Within r²SCAN+rVV10, Na₁₂LiTl₆ [R3̄, rhombohedral] is found to have a ρλ product of 33.8 10⁻¹⁶ Ω m², a product of bulk resistivity and mean free path along the most favourable axis of 33.7 10⁻¹⁶ Ω m², a resistivity–mean free path product along the least favorable axis of 33.9 10⁻¹⁶ Ω m² and a spin polarization of the current (negative for minority spin) of 0.00 %.